Calculated properties

1. Ti2MnRh9 in P4/mmm: DFT-r2SCAN (remark: metallic, and in good metals electrons carry most of the heat) ratio of bulk modulus to shear modulus 1.84, longitudinal sound velocity 6.20 km/s, S-wave velocity VS 3.48 km/s, Debye-averaged speed of sound 3.87 km/s, ΘD 480 K, amorphous limit of the lattice thermal conductivity 1.3 W/(m·K)